[r²SCAN+rVV10] Ba2AgZn3Sb4 (space group No. 115): energy above hull (E_hull) = 62 meV atom⁻¹, E_coh = 2.97 eV atom⁻¹, density of states at the Fermi level = 0.25 per eV per atom, bare Sommerfeld coefficient = 5.9 mJ/(mol K²), crystallographic density Dx = 6.75 g/cm3, SOC-corrected formation energy = -0.584 eV atom⁻¹
[r²SCAN+rVV10] HgSe (space group P63/m): energy above hull (E_hull) = 121 meV atom⁻¹, E_coh = 1.86 eV atom⁻¹, density of states at the Fermi level = 0.008 per eV per atom, bare Sommerfeld coefficient = 0.038 mJ/(mol K²), crystallographic density Dx = 6.71 g/cm3, SOC-corrected formation energy = -0.145 eV atom⁻¹ [observed: HgSe (F-43m): cohesive energy = 1.82 eV per atom (298 K); HgSe (sphalerite, F-43m): formation enthalpy = -58.6 kJ/mol, or -0.304 eV/atom; HgSe (zincblende, F-43m): density = 8.27 g/cm³]
[r2SCAN] CuGa2 co-doped with Ag (3 of 7 Cu sites) and Al (6 of 14 Ga sites) (remark: it fails the test of stability): relative volume change upon formation from the pure elements = -0.821 %, formation enthalpy = -0.0278 eV/atom, energy above the convex hull of competing phases = 0.068 eV/atom
[r2SCAN] Zr3RhIrAuZn3 (space group No. 174): energy above hull (E_hull) = 12 meV atom⁻¹, E_coh = 4.85 eV atom⁻¹, density of states at the Fermi level = 0.55 per eV per atom, bare Sommerfeld coefficient = 11.70 mJ/(mol K²), crystallographic density Dx = 10.29 g/cm3, SOC-corrected formation energy = -0.691 eV atom⁻¹